Simulation summary

- SmCr2B6 (space group Immm): r²SCAN density of electronic states at ε_F 0.33 per eV per atom
- La2Ni16In (space group R3m): r²SCAN density of electronic states at ε_F 1.01 per eV per atom
- Cu2AsSeS2 (space group Cmc21): r²SCAN density of electronic states at ε_F 0.56 per eV per atom
- Ti2Si (space group Pnma): r²SCAN density of electronic states at ε_F 0.79 per eV per atom